Simulation summary

ScAu [Pm-3m]; LDA; density of states N(E) averaged over approximately E$_{F}$ ± 0.2 eV 0.776 states/eV per atom; average band velocity magnitude at E$_{F}$ 5.170 10⁵ m/s
LaPt$_{2}$B$_{2}$C [I4/mmm]; PBEsol; density of states N(E) averaged over approximately E$_{F}$ ± 0.2 eV 0.353 states/eV per atom
Ta$_{2}$WS$_{6}$ [Cm]; PBE+D3(BJ); density of states N(E) averaged over approximately E$_{F}$ ± 0.2 eV 0.533 states/eV per atom
AuGa [P2$_{1}$3]; PBEsol; density of states N(E) averaged over approximately E$_{F}$ ± 0.2 eV 0.309 states/eV per atom